Calculated properties

At the r2SCAN+D4 level, Fr$_{3}$SbTe$_{3}$ (C2/c, No. 15) shows a unit cell volume (56 atoms) of 2748 Å³ and a volume per atom of 49.07 Å³.